RbNaTa2O6 in P4/mmm, No. 123 by full matrix elements in PBEsol, on HSE06's bands -> μ_h from full matrix elements 5.3 cm²/(V s)